{"compound": "TaMnO5", "space_group": "Pnma", "method": "r2SCAN+U", "hydrostatic pressure coefficient of the energy gap [meV/GPa]": 15.0, "calculated V(dE_g/dV) [eV]": -1.70, "calculated rate of change of the minimum vertical gap with the natural logarithm of volume [eV]": -1.39, "fractional change in magnetic moment per fractional change in volume": -0.05, "bulk modulus (K) [GPa]": 113}